Calculated properties

orthorhombic ordered In₀.₂₅Ga₀.₅Al₀.₂₅As in Amm2 by hybrid DFT (HSE06) → theoretical energy band gap 1.14 eV
triclinic C₁₈H₁₆O₄S₂ in P1̄ by r2SCAN+rVV10 → theoretical energy band gap 1.00 eV
monoclinic Rb₂Po₅ in C2/m by hybrid DFT (HSE06) → theoretical energy band gap 0.00 eV
Zr2RhIr3Si4 in P-4m2 by hybrid DFT (HSE06) → theoretical energy band gap 0.00 eV
Pd2CuZn6 in P-62m by HSEsol+SOC → theoretical energy band gap 0.00 eV
Fr2TlFeF6 in Fm-3m by hybrid DFT (HSE06) → theoretical energy band gap 4.10 eV
trigonal Mg₃Cd₃S₂Se₄ in P3m1, uniaxial strain ∥ [112̄0]: -3% by CAM-B3LYP → theoretical energy band gap 4.76 eV
tetragonal intermetallic Ru₂ZnGa in I4/mmm by AM05 → theoretical energy band gap 0.00 eV
monoclinic C₁₇H₁₆N₂O₅ in Cc by hybrid DFT (HSE06) → theoretical energy band gap 2.49 eV
HfCoPdGa in F-43m by DFT (r2SCAN) → theoretical energy band gap 0.00 eV
Mn2GeTe2F2 in P-4m2 by hybrid DFT (HSE06) → theoretical energy band gap 0.42 eV
monoclinic strontium yttrium telluride Sr₂YTe₃ in C2/m by hybrid DFT (HSE06) → theoretical energy band gap 0.00 eV
monoclinic cesium beryllium bromide CsBe₂Br₅ in C2 by hybrid DFT (HSE06) → theoretical energy band gap 6.12 eV
monoclinic C₇H₁₂N₂O₆ in P2₁ by hybrid DFT (HSE06) → theoretical energy band gap 3.89 eV
rhombohedral cadmium tin bromide Cd₃SnBr₈ in R3̄m by hybrid DFT (HSE06) → theoretical energy band gap 2.67 eV
CsKNpO4 in I4mm by DFT (r2SCAN) → theoretical energy band gap 1.66 eV
C8H8O2Te2 in P-1, at 1.5 GPa by rVV10 → theoretical energy band gap 0.00 eV
triclinic CdAg₂GeTeSe₃ in P1 by hybrid DFT (HSE06) → theoretical energy band gap 1.19 eV
Ca2Mg5Si8O22(OH)2 in C2/m by DFT (r2SCAN) → theoretical energy band gap 5.79 eV
cubic strontium magnesium niobium oxide Sr₂MgNbO₆ in Fm3̄m by hybrid DFT (HSE06) → theoretical energy band gap 0.00 eV
Cd3N2 in C2/m by hybrid DFT (HSE06) → theoretical energy band gap 0.00 eV
Ba2AgAuAs2 in P-6m2 by r2SCAN+SOC → theoretical energy band gap 0.00 eV
tetragonal magnesium manganese aluminum germanide MgMn₂AlGe₂ in P4mm by DFT (r2SCAN) → theoretical energy band gap 0.00 eV
Pb2InPaS6 in P21/c by DFT-PBEsol → theoretical energy band gap 1.30 eV
monoclinic Sc₂O₂Te in C2/c by hybrid DFT (HSE06) → theoretical energy band gap 1.64 eV
Ag2BiGeO5 in P-3 by r2SCAN+rVV10 → theoretical energy band gap 0.00 eV
KCe2S4 in Fd-3m by hybrid DFT (HSE06) → theoretical energy band gap 1.11 eV
tetragonal intermetallic Ti₅Co₄Cu in P4/mmm by DFT (r2SCAN) → theoretical energy band gap 0.00 eV
Ti3Ni2Ga3 in P-62m by rev-vdW-DF2 → theoretical energy band gap 0.00 eV
rhombohedral strontium lanthanum nitride Sr₂LaN₂ in R3̄m by r2SCAN+rVV10 → theoretical energy band gap 0.00 eV
orthorhombic BiFr₄AsN₄ in Fmm2 by hybrid DFT (HSE06) → theoretical energy band gap 0.56 eV
orthorhombic sodium copper silver chloride Na₄CuAgCl₆ in Cmmm by DFT (r2SCAN) → theoretical energy band gap 1.51 eV